{"formula": "NbHfMgC", "sg": "P2/c, monoclinic", "case": "periodic 2/2 multilayer", "xc": "OFR2", "energy of formation [eV/atom]": -0.45}
{"formula": "Mo2BaH8", "sg": "Cm, monoclinic", "xc": "r²SCAN", "energy of formation [eV/atom]": -0.15}
{"formula": "KCs2H6N3", "sg": "Cm, monoclinic", "xc": "r²SCAN", "energy of formation [eV/atom]": -0.39}
{"formula": "ZnAuLaCa", "sg": "F-43m, cubic", "xc": "SOGGA", "energy of formation [eV/atom]": -0.48}
{"formula": "Zn3AuSc3Si2", "sg": "P-62m, hexagonal", "xc": "r²SCAN", "energy of formation [eV/atom]": -0.73}
{"formula": "Ru2Ge", "sg": "Pnma, orthorhombic", "xc": "r²SCAN", "energy of formation [eV/atom]": -0.08}
{"formula": "Fe3CeB2", "sg": "Cmmm, orthorhombic", "xc": "r²SCAN", "energy of formation [eV/atom]": -0.18}
{"formula": "ZnCo2Si", "sg": "Fm-3m, cubic", "xc": "r²SCAN", "energy of formation [eV/atom]": -0.24}
{"formula": "GaSe", "sg": "Fm-3m, cubic", "measured": "GaSe (phase not stated): formation enthalpy = -35 kcal/mol, or -0.759 eV/atom (298 K, combustion calorimetry)", "xc": "SCAN+rVV10", "energy of formation [eV/atom]": -0.34}
{"formula": "IrRhBaP2", "sg": "I-4m2, tetragonal", "xc": "r²SCAN", "energy of formation [eV/atom]": -1.05}
{"formula": "Be4SiP4", "sg": "P6_3mc, hexagonal", "xc": "r²SCAN", "energy of formation [eV/atom]": -0.26}
{"formula": "Ga2ZnMgSr", "sg": "I-4m2, tetragonal", "xc": "HSE06", "remark": "doubtful: it includes the strain energy of another functional's geometry", "energy of formation [eV/atom]": -0.35}
{"formula": "GaCu2AgS4", "sg": "I-42m, tetragonal", "xc": "LDA", "remark": "doubtful: it includes the strain energy of another functional's geometry", "energy of formation [eV/atom]": -0.46}
{"formula": "InFe2Ti", "sg": "P4/mmm, tetragonal", "xc": "r2SCAN+rVV10", "remark": "doubtful", "energy of formation [eV/atom]": -0.04}
{"formula": "AlGaCu2Ni2Zr2", "sg": "P-4m2, tetragonal", "xc": "r²SCAN", "energy of formation [eV/atom]": -0.49}
{"formula": "B1 PrAs", "measured": "formation enthalpy = -73.4 kcal/mol (NaCl structure)", "xc": "HSEsol", "energy of formation [eV/atom]": -1.75}
{"formula": "CoEuAs2", "sg": "Cmcm, orthorhombic", "xc": "r²SCAN", "energy of formation [eV/atom]": -0.77}
{"formula": "WSe3", "sg": "P4/mbm, tetragonal", "xc": "r²SCAN", "remark": "doubtful: it includes the strain energy of another functional's geometry", "energy of formation [eV/atom]": -0.07}
{"formula": "Cs2PtI2Cl4", "sg": "I4/mmm", "xc": "r2SCAN+rVV10", "energy of formation [eV/atom]": -1.35}
{"formula": "Pb5Si3", "sg": "Pm, monoclinic", "xc": "r2SCAN+SOC", "remark": "doubtful: it includes the strain energy of another functional's geometry", "energy of formation [eV/atom]": 0.40}
{"formula": "Zn5Cu4Mn", "sg": "P4/mmm, tetragonal", "xc": "PET-OMat-S (machine-learned potential)", "energy of formation [eV/atom]": -0.07}
{"formula": "GaIn2Ti9N3", "sg": "P-3m1, trigonal", "xc": "PBEsol", "energy of formation [eV/atom]": -1.03}
{"formula": "In2Ga5As4Sb3", "sg": "R3m, rhombohedral", "xc": "r2SCAN+D4+SOC", "energy of formation [eV/atom]": -0.28}
{"formula": "GaNi2Ta3", "sg": "C2/m, monoclinic", "xc": "r²SCAN", "energy of formation [eV/atom]": -0.32}
{"formula": "BaLaSr2Zn", "sg": "Cmcm", "xc": "SevenNet-l3i5 (machine-learned potential)", "energy of formation [eV/atom]": -0.05}
{"formula": "Cu4Se3Br", "sg": "Pmn21", "xc": "r²SCAN", "energy of formation [eV/atom]": -0.23}
{"formula": "Ba3LaZr2Ti2N8", "sg": "C2/m", "xc": "r2SCAN+rVV10", "energy of formation [eV/atom]": -1.61}
{"formula": "CsRhS2", "sg": "R-3m", "xc": "PET-OMat-S (machine-learned potential)", "energy of formation [eV/atom]": -0.69}
{"formula": "NbTiZrScC4", "sg": "Imma, orthorhombic", "xc": "r2SCAN+rVV10", "energy of formation [eV/atom]": -0.87}
{"formula": "Sc2Rh5SiB2", "sg": "P4/mbm", "xc": "r²SCAN", "energy of formation [eV/atom]": -0.97}
{"formula": "cubic CoSe2", "sg": "Pa-3", "measured": "formation enthalpy = -92.5 kJ/mol (298.15 K, from cell measurements at 343 to 431 K, electrochemical cell)", "xc": "optB88-vdW", "energy of formation [eV/atom]": -0.30}
{"formula": "PtErF7", "sg": "P2_1/c, monoclinic", "xc": "r²SCAN", "energy of formation [eV/atom]": -2.87}